When Cu3B6O12·H2O (space group Fdd2) is calculated with r2SCAN, the slope of ln(magnetic moment) vs. ln(volume) is 0.00 and the bulk modulus is 190 GPa.

When tetragonal AlGaAs2(112) [zincblende (110)] on an antiperovskite Na3OCl(110) substrate is calculated with r2SCAN+rVV10, the ideal work of separation is 0.27 J/m^2, the minimum atom–atom distance between film and substrate is 3.04 Å and the interface dipole potential step ΔV is 1.14 eV.

We ran r2SCAN on In3Mg2Sr3 (space group Immm) and found that its width of the energy range where the principal components of Re ε differ in sign is 0.00 eV and its avg. Im ε_inter for λ from 800 to 2500 nm is 40.

We ran HSE06+D3 on a two-dimensional (2D) nanosheet of Ca2In2S5 (two stacked monolayers, same orientation, sulfur above deeper-lying sulfur) and found that its a is 4.008 Å, its average nearest-neighbour interatomic distance is 2.544 Å, its vertical height h between the lowest and highest atoms is 29.48 Å and its vertical separation of the two layer centers is 16.33 Å.

We ran r2SCAN + spin-orbit coupling on electrons in AgIO4 (space group I41/a) (remark: The undoped crystal's own electrons and holes change the coefficient by 10 μV/K or more up to 10¹⁹ per cm³ at 600 K and up to 10¹⁹ at 900 K, and the second set's often at heavier doping and lower temperature too. Those values hang on the gap, and on giving electrons and holes the same relaxation time. r2SCAN usually makes a gap too narrow. HSE06 gives these bands a gap of 1.62 eV) and found that its Seebeck coefficient at room temperature and a carrier concentration of 1e+18 cm⁻³ is -365 μV/K, its Seebeck coefficient at room temperature and a carrier concentration of 1e+19 cm⁻³ is -179 μV/K and its Seebeck coefficient at room temperature and a carrier concentration of 1e+20 cm⁻³ is -53 μV/K.

When tetragonal BiOI (space group P4/nmm) is calculated with BLYP (remark: it relaxed far from the starting structure; the highest polar mode's), the zone-center transverse-optic mode frequency ωTO is 434 cm-1.

When Fe2Co (space group Cmmm) is calculated with r2SCAN, the rms vibrational amplitude of Fe in the a direction at 298 K is 0.059 Å, the RMS atomic displacement (Fe, b axis, 298 K) is 0.060 Å, the rms thermal displacement of Fe atoms parallel to c at 298 K is 0.059 Å, the rms vibrational amplitude of Co in the a direction at 298 K is 0.059 Å, the RMS atomic displacement (Co, b axis, 298 K) is 0.060 Å and the rms thermal displacement of Co atoms parallel to c at 298 K is 0.059 Å.

When Cu2Te3Zr (space group C2/m) (under 6 GPa) is calculated with MACE-MPA-0 (machine-learned potential) (remark: without LO-TO splitting), the highest Γ-point phonon frequency is 216 cm-1.

We ran r2SCAN+rVV10 on Rb2S2 (space group Immm) (at a temperature of 300 K) and found that its median heat-carrier speed in the most thermally conductive direction is 1.6 km s⁻¹ and its τ_median of heat carriers along the axis of largest κ is 15 ps.

When ReRuV4 (space group P4/mmm) is calculated with r2SCAN, the ε1 at 633 nm is 12 and the ε2 at 633 nm is 32.

When AsMgSbSn (space group R3m) is calculated with HSEsol+SOC, the computed energy band gap is 0.40 eV.

When LiTlPb2Br6 (space group R3) is calculated with r2SCAN+rVV10, the density of states effective mass for electrons is 2.4 mₑ, the NC (300 K) is 9.4e+19 cm^-3, the E_CB2 − E_CB1 is 0.04 eV, the hole mass is 1.0 mₑ, the hole DOS mass mdh is 0.93 mₑ and the effective density of states in the valence band at room temperature is 2.3e+19 cm^-3.

We ran PBEsol on CuPt-ordered InAlP2 (space group R3m) (at 6 GPa) (remark: without LO-TO splitting) and found that its highest Γ-point phonon frequency is 455 cm-1.

When Nb5Fe (space group P4/mmm) (+1.6% biaxial strain in the (001) plane) is calculated with MEAM (force field), the E_strained − E_unstrained is 5.379 meV/atom and the half-trace of the in-plane stress tensor (compression negative) is 3.121 GPa.

We ran HSE06 on AgSe3Te (space group C2/m) and found that its computed energy band gap is 0.00 eV.

When cubic LaS(100) on a rock-salt MgO(100) substrate is calculated with r2SCAN+rVV10 (remark: this method failed a lab check: work of separation), the ideal work of separation is 0.608 J/m^2.

We ran r2SCAN+rVV10 with HSE06 band edges on the hexagonal BeO(10-10)/orthorhombic GdAlO3(110) heterojunction (remark: 4f levels left out) and found that its valence band offset of BeO with respect to GdAlO3 is 0.562 eV and its conduction band offset of BeO with respect to GdAlO3 is 3.32 eV.

We ran r2SCAN on ordered Mg0.75Hg0.25 (space group P63/mmc) (remark: has imaginary modes; without LO-TO splitting) and found that its highest Γ-point phonon frequency is 283 cm-1.

We ran r2SCAN on Ca4Sr5 (space group I4/mmm) and found that its magnetic moment is 0.16 μB/atom.

When Pd3Si2 (space group R-3m) (biaxially strained by -2.4% in the (0001) plane) is calculated with PBEsol, the lowest zone-center optical phonon frequency (negative if imaginary) is 62.32 cm-1.

We ran r2SCAN on MgO3Si post-perovskite (at a temperature of 300 K) and found that its lattice contribution to the thermal conductivity is 17 W/m-K, its isotopically pure lattice thermal conductivity is 17 W/m-K, its lattice thermal conductivity at a grain size of 100 nm is 13 W/m-K, its lattice thermal diffusivity is 5.0 mm²/s, its constant-volume heat capacity is 3.28 MJ/(m³ K) and its anharmonic phonon line width in % of frequency (heat-capacity-weighted average) is 1.7. In experiments on MgO3Si (enstatite, Pbca), the thermal conductivity is 4.5 W/(m K) (298 K, average of literature measurements, mostly 20-35 C).

When Sn4Zr5 (space group P63/mcm) is calculated with r2SCAN, the rms thermal displacement of Zr atoms parallel to c at 298 K is 0.073 Å, the root-mean-square displacement of zirconium perpendicular to the c axis at 298 K is 0.074 Å, the rms thermal displacement of Sn atoms parallel to c at 298 K is 0.077 Å and the root-mean-square displacement of tin perpendicular to the c axis at 298 K is 0.072 Å.

We ran r2SCAN on Mg2Ir3Sn2 (space group R-3m) and found that its cell volume per atom is 17.7 Å³ per atom.

We ran r2SCAN on low-temperature AsLi3O4 (remark: signs depend on the cell's orientation) and found that its Pockels coefficient r33 is -0.93 pm/V, its Pockels coefficient r13 is 0.41 pm/V, its Pockels coefficient r23 is 0.34 pm/V, its Pockels coefficient r51 is 0.32 pm/V and its Pockels coefficient r42 is 0.19 pm/V.